Calculated properties

HSE06 + SOC run on ZrBa5N4F2 (space group Amm2), electrons in the conduction band finished: Seebeck coefficient at 600 K (doping 1e+18 per cm³) = -519 μV/K, Seebeck coefficient at 600 K (doping 1e+19 per cm³) = -323 μV/K, Seebeck coefficient at 600 K (doping 1e+20 per cm³) = -145 μV/K, Seebeck coefficient at 600 K (doping 1e+21 per cm³) = -42 μV/K
r2SCAN + SOC run on As2TeSe2 (space group R3m), hole transport (remark: The undoped crystal's own electrons and holes change the coefficient by 10 μV/K or more up to 10¹⁸ per cm³ at 600 K and up to 10¹⁹ at 900 K, and the second set's often at heavier doping and lower temperature too. Those values, of which some even have their sign reversed, hang on the gap, and on giving electrons and holes the same relaxation time. r2SCAN usually makes a gap too narrow. HSE06 gives these bands a gap of 0.69 eV) finished: Seebeck coefficient at 600 K (doping 1e+18 per cm³) = 410 μV/K, Seebeck coefficient at 600 K (doping 1e+19 per cm³) = 458 μV/K, Seebeck coefficient at 600 K (doping 1e+20 per cm³) = 270 μV/K, Seebeck coefficient at 600 K (doping 1e+21 per cm³) = 108 μV/K
r2SCAN + SOC run on zinc titanium oxide (Zn2Ti3O8) (space group P4_332), electrons in the conduction band finished: Seebeck coefficient at 600 K (doping 1e+18 per cm³) = -575 μV/K, Seebeck coefficient at 600 K (doping 1e+19 per cm³) = -378 μV/K, Seebeck coefficient at 600 K (doping 1e+20 per cm³) = -191 μV/K
r2SCAN + SOC run on Ca2Si5N8 (space group Cc), hole transport finished: Seebeck coefficient at 600 K (doping 1e+18 per cm³) = 753 μV/K, Seebeck coefficient at 600 K (doping 1e+19 per cm³) = 554 μV/K, Seebeck coefficient at 600 K (doping 1e+20 per cm³) = 356 μV/K, Seebeck coefficient at 600 K (doping 1e+21 per cm³) = 158 μV/K
HSE06 + SOC run on Ag4SO4Te (space group P2_13), hole transport (remark: The holes are so heavy that they may hop rather than move in bands, which the calculation assumes) finished: Seebeck coefficient at 600 K (doping 1e+18 per cm³) = 755 μV/K, Seebeck coefficient at 600 K (doping 1e+19 per cm³) = 557 μV/K, Seebeck coefficient at 600 K (doping 1e+20 per cm³) = 358 μV/K, Seebeck coefficient at 600 K (doping 1e+21 per cm³) = 161 μV/K
HSE06 + SOC run on La2O2(CO3) (space group Ama2), electrons finished: Seebeck coefficient at 600 K (doping 1e+18 per cm³) = -670 μV/K, Seebeck coefficient at 600 K (doping 1e+19 per cm³) = -472 μV/K, Seebeck coefficient at 600 K (doping 1e+20 per cm³) = -277 μV/K, Seebeck coefficient at 600 K (doping 1e+21 per cm³) = -101 μV/K
r2SCAN + SOC run on LiCdBO3 (space group P-1), holes finished: Seebeck coefficient at 600 K (doping 1e+18 per cm³) = 826 μV/K, Seebeck coefficient at 600 K (doping 1e+19 per cm³) = 627 μV/K, Seebeck coefficient at 600 K (doping 1e+20 per cm³) = 429 μV/K, Seebeck coefficient at 600 K (doping 1e+21 per cm³) = 230 μV/K
r2SCAN + SOC run on indium sulfide (space group Imm2), electrons in the conduction band finished: Seebeck coefficient at 600 K (doping 1e+18 per cm³) = -390 μV/K, Seebeck coefficient at 600 K (doping 1e+19 per cm³) = -201 μV/K, Seebeck coefficient at 600 K (doping 1e+20 per cm³) = -67 μV/K